First-principles data

With r2SCAN, we obtain for LaIrZn₂Al intermetallic [Imm2, orthorhombic] an elastic constant (C11) of 131 GPa, an elastic constant (C12) of 59.6 GPa, an elastic constant (C13) of 87.4 GPa, an elastic constant (C22) of 130 GPa, an elastic constant (C23) of 77.0 GPa and an elastic constant (C33) of 141 GPa.
With r2SCAN, we obtain for Sc₄Co₂RhGa intermetallic [R3̄m, rhombohedral] an elastic constant (C11) of 181 GPa, an elastic constant (C12) of 68.6 GPa, an elastic constant (C13) of 61.1 GPa, an elastic constant (C33) of 201 GPa, an elastic constant (C44) of 64.9 GPa and an elastic constant (C14) of -6.7 GPa.
With r2SCAN, we obtain for CaY₂IrO₆ (calcium yttrium iridium oxide) [P2₁/c, monoclinic] an elastic constant (C44) of 31.0 GPa, an elastic constant (C55) of 35.3 GPa, an elastic constant (C66) of 63.1 GPa, an elastic constant (C15) of 2.7 GPa, an elastic constant (C25) of -25.6 GPa and an elastic constant (C35) of -6.2 GPa.
Calculations on NiV₂Se₄S₂ [C2/m, monoclinic] with r2SCAN+rVV10 yield an elastic constant (C11) of 47.3 GPa, an elastic constant (C12) of 12.3 GPa, an elastic constant (C13) of 23.0 GPa, an elastic constant (C22) of 140 GPa, an elastic constant (C23) of 31.6 GPa and an elastic constant (C33) of 152 GPa.
With r2SCAN+U, we obtain for Cu₂InCrO₄ (copper indium chromium oxide) [P3̄m1, trigonal] an elastic constant (C11) of 219 GPa, an elastic constant (C12) of 79.8 GPa, an elastic constant (C13) of 117 GPa, an elastic constant (C33) of 416 GPa, an elastic constant (C44) of 23.7 GPa and an elastic constant (C14) of -0.9 GPa.
Calculations on SrAu₃Ga intermetallic [P6₃/mmc, hexagonal] with r2SCAN yield an elastic constant (C11) of 112 GPa, an elastic constant (C12) of 79.2 GPa, an elastic constant (C13) of 55.1 GPa, an elastic constant (C33) of 95.5 GPa and an elastic constant (C44) of 18.4 GPa.
With r2SCAN, we obtain for MnCuP (manganese copper phosphide) [Pnma, orthorhombic] an elastic constant (C44) of 36.2 GPa, an elastic constant (C55) of 58.8 GPa and an elastic constant (C66) of 29.8 GPa.
With r2SCAN+U, we obtain for kotoite-type Co₃(BO₃)₂ an elastic constant (C11) of 301 GPa, an elastic constant (C12) of 114 GPa, an elastic constant (C13) of 102 GPa, an elastic constant (C22) of 230 GPa, an elastic constant (C23) of 84.8 GPa and an elastic constant (C33) of 264 GPa.
With r2SCAN, we obtain for MgHgO₂ (magnesium mercury oxide) [C2/c, monoclinic] an elastic constant (C44) of 38.5 GPa, an elastic constant (C55) of 49.9 GPa, an elastic constant (C66) of 29.3 GPa, an elastic constant (C15) of 57.1 GPa, an elastic constant (C25) of 8.3 GPa and an elastic constant (C35) of -32.4 GPa.
Calculations on C5H10N7NaO2 [P-1] with r2SCAN+rVV10 yield an elastic constant (C45) of -2.8 GPa, an elastic constant (C46) of 1.1 GPa and an elastic constant (C56) of -2.2 GPa.
With r2SCAN, we obtain for Bi₆TiO₈(PO₄)₂ [C2, monoclinic] an elastic constant (C11) of 95.0 GPa, an elastic constant (C12) of 26.0 GPa, an elastic constant (C13) of 38.5 GPa, an elastic constant (C22) of 153 GPa, an elastic constant (C23) of 26.7 GPa and an elastic constant (C33) of 133 GPa.
Calculations on Ba2Ag5BiS6 [C2/m] with r2SCAN yield an elastic constant (C46) of 1.5 GPa.
Calculations on CuNiCoF6 [C2/c] with r2SCAN+U yield an elastic constant (C44) of 43.1 GPa, an elastic constant (C55) of 35.2 GPa, an elastic constant (C66) of 38.2 GPa, an elastic constant (C15) of -2.3 GPa, an elastic constant (C25) of 9.2 GPa and an elastic constant (C35) of 6.7 GPa.
With r2SCAN, we obtain for YCoAg intermetallic [Cmcm, orthorhombic] an elastic constant (C11) of 84.6 GPa, an elastic constant (C12) of 57.6 GPa, an elastic constant (C13) of 54.3 GPa, an elastic constant (C22) of 140 GPa, an elastic constant (C23) of 54.5 GPa and an elastic constant (C33) of 119 GPa.
Calculations on C₁₄H₁₆N₂S [P1̄, triclinic] with r2SCAN+rVV10 yield an elastic constant (C11) of 13.9 GPa, an elastic constant (C12) of 4.9 GPa, an elastic constant (C13) of 9.0 GPa, an elastic constant (C22) of 19.8 GPa, an elastic constant (C23) of 8.2 GPa and an elastic constant (C33) of 14.5 GPa.
Calculations on C₆H₆LiNO₄ [P2₁/c, monoclinic] with r2SCAN+rVV10 yield an elastic constant (C46) of 0.6 GPa.
With r2SCAN+rVV10, we obtain for C₅H₅Cl₂CuNO [P2₁/c, monoclinic] an elastic constant (C46) of -6.2 GPa.
With r2SCAN, we obtain for ZnSnSi₂O₆ [C2/c, monoclinic] an elastic constant (C11) of 163 GPa, an elastic constant (C12) of 68.2 GPa, an elastic constant (C13) of 70.4 GPa, an elastic constant (C22) of 72.6 GPa, an elastic constant (C23) of 41.4 GPa and an elastic constant (C33) of 239 GPa.
Calculations on BaGa intermetallic [R3̄m, rhombohedral] with r2SCAN+rVV10 yield an elastic constant (C11) of 60.7 GPa, an elastic constant (C12) of 9.6 GPa, an elastic constant (C13) of 3.1 GPa, an elastic constant (C33) of 37.0 GPa, an elastic constant (C44) of 1.8 GPa and an elastic constant (C14) of 1.4 GPa.
Calculations on CuAs₂F₈ [C2/m, monoclinic] with r2SCAN+rVV10 (remark: elastically unstable) yield an elastic constant (C46) of 0.1 GPa.
Calculations on Tl₂ScSbTe₄ [P2/m, monoclinic] with r2SCAN+rVV10 yield an elastic constant (C46) of 15.8 GPa.
With r2SCAN, we obtain for InGa2Al [Pmmm] an elastic constant (C44) of 18.7 GPa, an elastic constant (C55) of 17.1 GPa and an elastic constant (C66) of 7.0 GPa.
With r2SCAN, we obtain for TiTa₂Fe₈Al intermetallic [P3m1, trigonal] an elastic constant (C11) of 309 GPa, an elastic constant (C12) of 99.4 GPa, an elastic constant (C13) of 84.9 GPa, an elastic constant (C33) of 313 GPa, an elastic constant (C44) of 75.8 GPa and an elastic constant (C14) of -0.1 GPa.
Calculations on Ca₈Ag₂Sn intermetallic [C2/m, monoclinic] with r2SCAN (remark: elastically unstable) yield an elastic constant (C46) of 4.6 GPa.
Calculations on Sr₂Mg₆Zn intermetallic [C2/m, monoclinic] with r2SCAN yield an elastic constant (C46) of 5.9 GPa.
Calculations on Ca₃Te₂S [P3̄m1, trigonal] with r2SCAN+rVV10 yield an elastic constant (C11) of 85.4 GPa, an elastic constant (C12) of 25.2 GPa, an elastic constant (C13) of 31.1 GPa, an elastic constant (C33) of 80.0 GPa, an elastic constant (C44) of 39.0 GPa and an elastic constant (C14) of 8.4 GPa.
Calculations on AgMg₂InSe₄ (silver magnesium indium selenide) [Cm, monoclinic] with r2SCAN+rVV10 yield an elastic constant (C11) of 66.7 GPa, an elastic constant (C12) of 35.7 GPa, an elastic constant (C13) of 36.4 GPa, an elastic constant (C22) of 71.4 GPa, an elastic constant (C23) of 39.8 GPa and an elastic constant (C33) of 65.1 GPa.
With r2SCAN, we obtain for La₇Rh₄Ir intermetallic [Cm, monoclinic] an elastic constant (C44) of 7.0 GPa, an elastic constant (C55) of 18.4 GPa, an elastic constant (C66) of 24.4 GPa, an elastic constant (C15) of -0.2 GPa, an elastic constant (C25) of 0.3 GPa and an elastic constant (C35) of 4.4 GPa.
With r2SCAN+rVV10, we obtain for Hf(HPO₄)₂·H₂O [P2₁/c, monoclinic] an elastic constant (C46) of 9.3 GPa.
Calculations on La2Ni7Al12 [P-6] with r2SCAN yield an elastic constant (C11) of 173 GPa, an elastic constant (C12) of 99.9 GPa, an elastic constant (C13) of 73.8 GPa, an elastic constant (C33) of 232 GPa and an elastic constant (C44) of 66.2 GPa.
Calculations on BaPdSnGe₂ (barium palladium tin germanide) [I4mm, tetragonal] with r2SCAN yield an elastic constant (C11) of 109 GPa, an elastic constant (C12) of 54.1 GPa, an elastic constant (C13) of 49.6 GPa, an elastic constant (C33) of 107 GPa, an elastic constant (C44) of 37.1 GPa and an elastic constant (C66) of 33.2 GPa.
Calculations on Hf₃Al₂N (hafnium aluminum nitride) [P4₁32, cubic] with r2SCAN yield an elastic constant (C11) of 290 GPa, an elastic constant (C12) of 93.6 GPa and an elastic constant (C44) of 98.2 GPa.